{"formula": "Ta5Pd", "sg": "P4/mmm", "case": "(101) surface, 12.4 Å film", "xc": "HSE06 hybrid DFT", "remark": "doubtful: it includes the strain energy of another functional's geometry", "surface energy per unit area [J m⁻²]": 2.66}